Formula  Symmetry  Method  Result
Zn2SnSiN4  Pmn21  r2SCAN meta-GGA  cell volume 187.7 Å³; number of formula units Z 2; volume per atom 11.73 Å³
Zr4CuPdAs6  I-42m  r2SCAN meta-GGA  conventional cell volume (24 atoms) 448.6 Å³
SnS2  Pnnm  r2SCAN meta-GGA  cell volume (Z = 2) 157.7 Å³
Mg2CdZn3S6  P3m1  DFT (PBEsol)  cell volume (12 atoms) 254.7 Å³